According to DFT (r2SCAN), MgNb2Rh2 (space group P4/mbm) has an average Bader charge of Mg of 1.47 e, an average Bader charge of Nb of 0.94 e and an average Bader charge of Rh of -1.64 e.
At the hybrid DFT (HSE06) level, the (100) surface plane of AgSbS2 (silver antimony disulfide) (space group P4mm, No. 99) (slab thickness = 11.0 Å) shows a surface EA of 3.84 eV.
At the DFT (r2SCAN) level, Sr2LaNi4Ga2 (space group C2/m, No. 12) shows an elastic stiffness C44 of 34.3 GPa, an elastic stiffness C55 of 18.7 GPa, an elastic stiffness C66 of 20.0 GPa, an elastic stiffness C15 of -14.9 GPa, an elastic stiffness C25 of -4.5 GPa and an elastic stiffness C35 of -0.1 GPa.
At the DFT (r2SCAN) level, La2NiAl4Ge2 (space group I4/mmm, No. 139) shows a μ_0M_s of 0.065 T and a spin polarization at E_F of -25 %.
According to DFT (PBEsol), MgCdZn2Te4 (space group P3m1) has an effective mass of electrons of 0.09 mₑ.
At the DFT (r2SCAN) level, Cd3Zn3S2Te4 (space group Pm, No. 6) shows an effective mass of electrons of 0.13 mₑ.
According to hybrid DFT (HSE06), Cs5AgCl4 (space group I4/mmm, No. 139) (in the unit cell of Cs5AgBr4) has a calculated bandgap of 1.98 eV.
According to r2SCAN with spin–orbit coupling, TlPO4 (space group Cmcm) has a ratio of electrical conductivity to relaxation time at 900 K without doping of 0.00098 ×10¹⁸ per Ω m s.
At the DFT (PBEsol) level, Ge2Sn2STe3 (space group Pmmm, No. 47) shows an atomic volume of 26.5 Å³/atom.
At the DFT (r2SCAN) level, LaNi2Ge2 (space group P4/nmm, No. 129) shows a mean ε2 over 800–2500 nm (interband only, no Drude term) of 30.
At the r2SCAN+rVV10 level, C19H16AuClN2 (space group Cc, No. 9) shows an average Bader volume per N atom of 11.3 Å³, an average Bader volume per H atom of 6.4 Å³, an average Bader volume per Au atom of 30.9 Å³, an average Bader volume per C atom of 10.5 Å³ and an average Bader volume per Cl atom of 33.7 Å³.
At the HSE06 with spin–orbit coupling level, Ge/Si0.875Sn0.125 on Si0.375Ge0.625(001) shows a conduction band offset (second layer relative to the first layer) of -0.419 eV, a valence band offset (first layer relative to the second layer) of 0.554 eV, a calculated band gap E_g of the first layer of 0.695 eV and a calculated band gap E_g of the second layer of 0.830 eV.